Simulation summary

Ru2LaB6 in Immm, orthorhombic by r2SCAN => ΔEf -0.46 eV/atom
Cs2NiAs2 in Pmma by r2SCAN => ΔEf -0.50 eV/atom
Pb3Na2Se5 in C2/m, monoclinic by r2SCAN => ΔEf -0.75 eV/atom
PaY2BH4 in R3m, rhombohedral by r2SCAN => ΔEf -0.56 eV/atom
Nb2Co4GaGe in P4/mmm by r2SCAN => ΔEf -0.30 eV/atom
GeSiO4 in R-3, rhombohedral by r2SCAN => ΔEf -2.34 eV/atom
CaC6 in P63/mmc by r2SCAN => ΔEf -0.06 eV/atom
2H-MoS2 by r²SCAN+D4 => ΔEf -1.00 eV/atom; vs measured: formation enthalpy = -271.8 kJ/mol (molybdenite, 298.15 K)